- W5Ta3 (space group R32): EAM (force field) volume of the unit cell (hexagonal axes, Z = 3) 415.9 Å³, volume per atom 17.33 Å³
- ordered Hf0.5Zr0.25Ti0.25O2 (space group P-42m): PET-OMAD-S (machine-learned potential) volume of the unit cell 127.3 Å³, number of atoms in the cell 12, volume per atom 10.60 Å³
- CsCl-type YMg: GGA-PBEsol volume of the unit cell 53.07 Å³, number of atoms in the cell 2
- BiMgCa (space group I4/mmm): r²SCAN+rVV10 volume of the unit cell 334.2 Å³, number of formula units Z 4, volume per atom 27.85 Å³